DFT results

Crystal & Space group & System & Functional & Remark & Result & observed \\
\hline
Si$_{0.78}$B$_{0.22}$O$_{0.849}$N$_{0.694}$ glass & - & - & r2SCAN+rVV10 & a learned potential made the glass; the cells have voids & longitudinal sound velocity 7.63 km/s; transverse speed of sound 4.42 km/s & - \\
In$_{2}$Ga$_{5}$Sb$_{4}$As$_{3}$ & Cm, no. 8 & - & HSEsol & - & electron effective mass m* 0.04 mₑ & - \\
Nb$_{2}$VRu & P4/mmm, no. 123 & - & r2SCAN meta-GGA & - & ħω_p (intraband, unscreened) 5.43 eV; lowest bare plasma energy over all polarisations 5.18 eV; energy of the lowest plasmon mode 10.81 eV; plasmonic quality factor −ε$_{1}$/ε$_{2}$ at 633 nm 0.18; α$_{s}$ (opaque sample) 34 %; daylight transmittance of a 10 nm film 13 % & - \\
Pd$_{4}$CuZn$_{5}$ & P4/mmm, no. 123 & - & r2SCAN meta-GGA & - & ΔH$_{f}$ -0.49 eV/atom & - \\
K$_{2}$TlUBr$_{6}$ & C2/m, no. 12 & - & HSE06 hybrid DFT & - & theoretical smallest valence-to-conduction band separation at the same k-point 2.89 eV & - \\
Y$_{3}$Au$_{2}$Si$_{4}$ & C2/m, no. 12 & - & r2SCAN meta-GGA & - & elastic stiffness constant C$_{46}$ -10.0 GPa & - \\
RbCoSbCl$_{6}$ & P312, no. 149 & - & r2SCAN+U+rVV10 & - & local magnetic moment on Co 2.69 μB; local magnetic moment on Cl 0.03 μB & - \\
SrThBr$_{6}$ & Pmma, no. 51 & 2D slab, 1 layer & rVV10 & - & energy of cleavage 0.29 J/m^2 & - \\
MgZn$_{2}$O$_{3}$ & Imm2, no. 44 & $\mathrm{Cl_{O}}$ center, site 4d at 0 0.17 0.75, in the growth that favours it most & r2SCAN with HSE06 band edges & further charges may be stable & E$_{f}$(q = +1, E$_{F}$ = E$_{VBM}$) -1.51 eV; E$_{f}$(q = 0, E$_{F}$ = E$_{VBM}$) 1.63 eV & - \\
Mg$_{6}$Ag$_{2}$Ga & P$\bar{3}$m1, no. 164 & - & AM05 & - & density of states N(E) averaged over approximately E$_{F}$ ± 0.2 eV 0.289 states/eV per atom & - \\
CaCuScSeS$_{2}$ & Cmcm, no. 63 & n-type carriers & HSE06+SOC & - & thermoelectric power at 600 K and a carrier density of 1e+18 cm⁻³ -582 μV/K; thermoelectric power at 600 K and a carrier density of 1e+19 cm⁻³ -385 μV/K; thermoelectric power at 600 K and a carrier density of 1e+20 cm⁻³ -198 μV/K; thermoelectric power at 600 K and a carrier density of 1e+21 cm⁻³ -68 μV/K & - \\
ScHf$_{5}$N$_{6}$ & C2/m, no. 12 & - & r2SCAN meta-GGA & - & daylight transmittance of a 10 nm film 69 %; width of the hyperbolic frequency range 0.00 eV; absorptive part ε$_{2}$ of the interband dielectric function averaged from 800 to 2500 nm 11 & - \\
CaY$_{2}$BiO$_{6}$ & R3, no. 146 & - & r2SCAN meta-GGA & - & energy above the ground-state hull 79 meV atom⁻¹; cohesive energy per atom 5.83 eV/atom; calculated density 5.84 g/cm^3; formation energy per atom including spin-orbit coupling -2.821 eV/atom & - \\
C12H12ClN3O5 & P-1 & - & r2SCAN+rVV10 & - & energy above the ground-state hull 390 meV atom⁻¹; cohesive energy per atom 4.78 eV/atom; calculated density 1.62 g/cm^3 & - \\
ordered Ba$_{0.75}$Ca$_{0.25}$MgPH & I4mm, no. 107 & - & PET-OMat-S (machine-learned potential) & - & incompressibility 39 GPa & - \\
Ba3Fe2TiO9 & P63mc & at 600 K & r2SCAN+U & - & median free path ℓ of the phonons that carry heat 11 nm; median group velocity of heat-carrying phonons 3.0 km/s; median heat-carrier lifetime 2.8 ps & - \\
EuF3 & Pnma & - & r2SCAN meta-GGA & - & single-axis rms displacement u$_{rms}$ (Eu, 0 K) 0.031 Å; single-axis rms displacement u$_{rms}$ (F, 0 K) 0.061 Å & - \\
Li solute in Al at 750 K & - & - & r2SCAN meta-GGA & - & GB segregation free energy -0.216 eV; most negative segregation energy -0.215 eV; solute-induced volume change ΔV per solute atom 0.277 Å³ & - \\
In$_{2}$Se$_{2}$S & I4$_{1}$md, no. 109 & $\mathrm{N_{Se}}$ center, in the growth that favours it most & r2SCAN+rVV10 with HSE06 band edges & - & E$_{f}$(q = +1, E$_{F}$ = E$_{VBM}$) 2.42 eV; E$_{f}$(q = 0, E$_{F}$ = E$_{VBM}$) 2.96 eV; E$_{f}$(q = -1, E$_{F}$ = E$_{VBM}$) 4.13 eV & - \\
AlAs0.8125P0.1875/In0.1875Ga0.8125As on In0.5Ga0.5P(001) & - & - & HSE06+SOC & - & conduction band offset of In$_{0.1875}$Ga$_{0.8125}$As with respect to AlAs$_{0.8125}$P$_{0.1875}$ -0.201 eV; valence band offset of AlAs$_{0.8125}$P$_{0.1875}$ with respect to In$_{0.1875}$Ga$_{0.8125}$As -0.715 eV; theoretical band gap E$_{g}$ of AlAs$_{0.8125}$P$_{0.1875}$ 1.946 eV; theoretical band gap E$_{g}$ of In$_{0.1875}$Ga$_{0.8125}$As 1.030 eV & - \\
Rb2LiHg3F12 & C2 & - & r2SCAN meta-GGA & - & cohesive energy per atom 2.69 eV/atom; calculated density 5.00 g/cm^3 & - \\
monoclinic Ba$_{2}$BiSbO$_{6}$ & - & free holes & r2SCAN+SOC & - & peak thermoelectric power factor per relaxation time at 300 K 21 ×10¹⁰ W/(m K² s); peak thermoelectric power factor per relaxation time at 600 K 46 ×10¹⁰ W/(m K² s); peak thermoelectric power factor per relaxation time at 900 K 64 ×10¹⁰ W/(m K² s) & - \\
Sn$_{4}$PbHgSe$_{6}$ & C2/m, no. 12 & - & r2SCAN meta-GGA & - & density of states N(E) averaged over approximately E$_{F}$ ± 0.4 eV 0.229 states/eV per atom & - \\
hcp Tb & P6$_{3}$/mmc, no. 194 & - & revPBE & 4f moments left out & net magnetization 0.00 μB/atom & saturation moment per atom = 9.3 μB (hcp) \\